DFT results

Ag2Al2TeS3 in C2; DFT-r2SCAN; E_f -0.77 eV/atom
Rb3MoN3 in Cmcm; DFT-r2SCAN; E_f -0.47 eV/atom
LaCu3O2(CO3) in Pmn21; r2SCAN+rVV10; E_f -1.63 eV/atom
W5Mo in Cmmm; r2SCAN+rVV10; E_f 0.00 eV/atom
Ni2RuAl4 in R3m; MACE-MPA-0 (machine-learned potential); E_f -0.22 eV/atom
Hf2ZrCu9 in R-3m; DFT-r2SCAN; E_f -0.10 eV/atom
Cr2ZrTi2CN4 in Imm2; PET-OMat-S (machine-learned potential); E_f -1.07 eV/atom
Cr2Mo2Te5 in P-1; r2SCAN+rVV10; E_f -0.28 eV/atom
Pt3Zn in Cmmm; DFT-r2SCAN; E_f -0.37 eV/atom
VPtSe3Te in Cm; rev-vdW-DF2; E_f -0.46 eV/atom
Rb2NpSbTe4 in P2/m; r2SCAN+rVV10; E_f -1.01 eV/atom
Fe6Zn5 in C2/m; DFT-r2SCAN; E_f 0.10 eV/atom